| formula | symmetry | case | theory | remark | result |
|---|---|---|---|---|---|
| c-Zr3N4 | I-43d | holes | HSE06+SOC | - | maximum S²σ/τ at 300 K for abs(S) ≥ 100 μV/K 9.3 ×10¹⁰ W/(m K² s) |
| Ag$_2$GaBS$_4$ | I$\bar{4}$ | n-type conduction | r2SCAN+SOC | - | (PF/τ)_max (300 K) 1.9 ×10¹⁰ W/(m K² s); (PF/τ)_max (600 K) 6.1 ×10¹⁰ W/(m K² s); (PF/τ)_max (900 K) 17 ×10¹⁰ W/(m K² s) |
| Rb$_2$CuTaS$_4$ | Fddd | n-type conduction | HSE06+SOC | - | (PF/τ)_max (300 K) 11 ×10¹⁰ W/(m K² s); (PF/τ)_max (600 K) 16 ×10¹⁰ W/(m K² s); (PF/τ)_max (900 K) 17 ×10¹⁰ W/(m K² s) |
| SrCaMgAsP | Cmc2$_1$ | hole carriers | r2SCAN+SOC | - | (PF/τ)_max (300 K) 5.3 ×10¹⁰ W/(m K² s); (PF/τ)_max (600 K) 17 ×10¹⁰ W/(m K² s); (PF/τ)_max (900 K) 29 ×10¹⁰ W/(m K² s) |
| ordered CdTe$_{0.2}$S$_{0.8}$ | R3m | hole carriers | r2SCAN+SOC | The undoped crystal's own electrons and holes change the coefficient by 10 μV/K or more up to 10¹⁹ per cm³ at 300 K, up to 10¹⁹ at 600 K and up to 10²⁰ at 900 K, and the second set's often at heavier doping and lower temperature too. Those values, of which some even have their sign reversed, hang on the gap, and on giving electrons and holes the same relaxation time. r2SCAN can close a real gap. HSE06 gives these bands a gap of 0.31 eV | (PF/τ)_max (300 K) 2.1 ×10¹⁰ W/(m K² s); (PF/τ)_max (600 K) 3.2 ×10¹⁰ W/(m K² s); (PF/τ)_max (900 K) 6.1 ×10¹⁰ W/(m K² s) |
| Hg$_3$Se$_2$S | Cc | n-type conduction | r2SCAN+SOC | The undoped crystal's own electrons and holes change the coefficient by 10 μV/K or more up to 10¹⁸ per cm³ at 300 K, up to 10¹⁹ at 600 K and up to 10¹⁹ at 900 K, and the second set's often at heavier doping and lower temperature too. Those values hang on the gap, and on giving electrons and holes the same relaxation time. r2SCAN can close a real gap. HSE06 gives these bands no gap | (PF/τ)_max (300 K) 0.92 ×10¹⁰ W/(m K² s); (PF/τ)_max (600 K) 2.6 ×10¹⁰ W/(m K² s); (PF/τ)_max (900 K) 5.2 ×10¹⁰ W/(m K² s) |
| ordered Ga$_{0.5}$Al$_{0.5}$Sb | R3m | hole carriers | r2SCAN+SOC | The undoped crystal's own electrons and holes change the coefficient by 10 μV/K or more up to 10¹⁸ per cm³ at 600 K and up to 10¹⁹ at 900 K, and the second set's often at heavier doping and lower temperature too. Those values hang on the gap, and on giving electrons and holes the same relaxation time. r2SCAN usually makes a gap too narrow. HSE06 gives these bands a gap of 0.81 eV | maximum S²σ/τ at 600 K for abs(S) ≥ 100 μV/K 15 ×10¹⁰ W/(m K² s); maximum S²σ/τ at 900 K for abs(S) ≥ 100 μV/K 33 ×10¹⁰ W/(m K² s) |
| BeSnN$_2$ | Pna2$_1$ | hole carriers | r2SCAN+SOC | - | maximum S²σ/τ at 300 K for abs(S) ≥ 100 μV/K 8.1 ×10¹⁰ W/(m K² s) |